DFT results

Within r2SCAN, Sc3BeC4 (scandium beryllium carbide) [Immm] is found to have a unit cell volume (Z = 2) of 175.8 Å³ and a volume per atom of 10.99 Å³. CaZrN2 [Imma] was studied in PBEsol, where its cell volume (32 atoms) equals 410.1 Å³. Within LDA, PtAu [R-3m] is found to have a volume of the conventional unit cell (hexagonal axes) of 93.58 Å³ and a number of formula units Z of 3. Cs2CaI2Cl2 [I4/mmm] was studied in HSE06, where its volume of the unit cell (Z = 2) equals 666.4 Å³. Within r2SCAN, Bi(IO3)(SO4) [P21/c] is found to have a cell volume of 572.8 Å³, a number of formula units Z of 4 and a volume per atom of 14.32 Å³. NaSr5Ni6Ir2Zn2Si2 [P-3m1] was studied in r2SCAN+rVV10, where its unit cell volume equals 405.7 Å³ and its number of formula units Z equals 1. Within PBE, HgS (mercury sulfide) [P63mc] is found to have a unit cell volume of 216.1 Å³, a number of formula units Z of 4 and a volume per atom of 27.01 Å³. HfCu4Zn intermetallic [F-43m] was studied in r2SCAN, where its unit-cell volume (24 atoms) equals 323.6 Å³. Within r2SCAN, Pt2CuAu8 intermetallic [C2/m] is found to have a unit cell volume of 364.3 Å³, a number of atoms in the cell of 22 and a volume per atom of 16.56 Å³. Within r2SCAN+rVV10, YO(NO3) [Aem2] is found to have a cell volume V (Z = 4) of 287.3 Å³. Rh2Cu2Zn3 intermetallic [R-3m] was studied in r2SCAN, where its volume of the conventional unit cell (hexagonal axes) equals 270.7 Å³ and its number of formula units Z equals 3. BaAu6Si2 (barium gold silicide) [P4/mmm] was studied in r2SCAN, where its cell volume V (9 atoms) equals 177.6 Å³ and its volume per atom equals 19.73 Å³. Ni2HgSe3 (nickel mercury selenide) [P-3m1] was studied in PET-OMat-S (machine-learned potential), where its cell volume equals 237.7 Å³, its number of atoms in the cell equals 12 and its volume per atom equals 19.81 Å³. Within BEEF-vdW, TiPt2S2Se4 [P3m1] (remark: doubtful: it relaxed to a cell whose proportions differ from the given one's by over 8%) is found to have a unit cell volume (Z = 1) of 215.3 Å³. LaAuGe (lanthanum gold germanide) [P63mc] was studied in PBEsol, where its cell volume V (Z = 2) equals 137.8 Å³. Within PW91, Ru7Si4 (ruthenium silicide) [P-6m2] is found to have a volume of the unit cell of 158.4 Å³ and a number of atoms in the cell of 11.